{"compound": "FeSn2F6", "space_group": "No. 2", "method": "r2SCAN+U+rVV10", "computed smallest direct gap [eV]": 3.28, "computed electronic band gap Eg with SOC included [eV]": 3.24}
{"compound": "La3RhGa2", "space_group": "No. 62", "method": "DFT (r2SCAN)", "La-5d N(EF) per eV per La atom": 0.71, "La-4f N(EF) per eV per La atom": 0.084, "Rh-4d N(EF) per eV per Rh atom": 0.37, "Ga-4s N(EF) per eV per Ga atom": 0.017, "Ga-4p N(EF) per eV per Ga atom": 0.83}
{"compound": "ordered Ta0.5Nb0.5Mo", "space_group": "No. 47", "system": "-1% biaxial strain in the (010) plane", "method": "DFT-PBEsol", "V/N [A^3/atom]": 16.2}
{"compound": "KLiYF5", "space_group": "P21/c", "system": "interstitial F", "method": "r2SCAN with HSE06 band edges", "(+1/0) donor level above the valence band [eV]": 0.78, "(+1/0) donor level below the conduction band [eV]": 8.78, "(0/-1) acceptor level above the valence band [eV]": 2.30, "(0/-1) acceptor level below the conduction band [eV]": 7.26}
{"compound": "Li2HgBr4", "space_group": "No. 121", "method": "DFT (r2SCAN)", "lattice parameter a [Å]": 5.922, "unit-cell edge length c [Å]": 11.68, "density [g/cm3]": 4.330, "average distance from each atom to its closest neighbor [Å]": 2.549, "d_min(Li–first shell) [Å]": 2.532, "maximum distance from Li to its first-shell neighbors [Å]": 2.532}
{"compound": "sodium orthoniobate (Na3NbO4)", "space_group": "No. 13", "method": "hybrid DFT (HSE06)", "computed band-gap energy [eV]": 5.56}
{"compound": "In5AtBr4", "space_group": "C2/m", "method": "hybrid DFT (HSE06)", "computed smallest direct gap [eV]": 1.23, "computed electronic band gap Eg with SOC included [eV]": 0.93, "computed minimum direct band gap with spin-orbit coupling [eV]": 1.04}
{"compound": "Ge5As2Te8", "space_group": "No. 164", "system": "conduction electrons", "method": "HSE06 with spin–orbit coupling", "300 K Seebeck coefficient when doped to 1e+18 carriers per cubic centimeter [μV K⁻¹]": -113, "300 K Seebeck coefficient when doped to 1e+19 carriers per cubic centimeter [μV K⁻¹]": -305, "300 K Seebeck coefficient when doped to 1e+20 carriers per cubic centimeter [μV K⁻¹]": -105}